Computed values

Q: What does r2SCAN give for the (001) surface of Co3Cu2Si (P21/m)?
A: The adsorption energy of whole H2O in r2SCAN is -0.41 eV.

Task: estimate the r2SCAN result for the (110) surface of Hf5Se4 (I4/m).
Answer: adsorption energy of whole H2O in r2SCAN -0.71 eV